RPBE run on ReAlSi (P4/nmm), (001) surface (remark: on (001), nearest to Al) finished: RPBE energy barrier for CO dissociation from the molecularly adsorbed state = 0.38 eV, dissociative chemisorption energy of CO with fragments on neighbouring sites at the RPBE level = -1.82 eV